Simulation summary

formula	symmetry	system	theory	result
Ba₂BiInS₅	Cmc2₁	Eu atom occupying a Bi lattice site (Eu_{Bi})	r2SCAN+rVV10 with HSE06 band edges	zero phonon line (hole capture at charge -1) 1.23 eV; relaxation energy (hole capture at charge -1) 0.30 eV; mean phonon energy (hole capture at charge -1) 26 meV; lower bound on the Huang Rhys factor (hole capture at charge -1) 11.6; classical barrier to nonradiative capture (hole capture at charge -1) 0.71 eV; emission peak if radiative (hole capture at charge -1) 0.93 eV
quartz-type BAsO4	P3121	interstitial B	r2SCAN with HSE06 band edges	zero phonon line (electron capture at charge +3) 3.76 eV; relaxation energy (electron capture at charge +3) 1.87 eV; mean phonon energy (electron capture at charge +3) 47 meV; lower bound on the Huang Rhys factor (electron capture at charge +3) 40.0; classical barrier to nonradiative capture (electron capture at charge +3) 0.47 eV; emission peak if radiative (electron capture at charge +3) 1.88 eV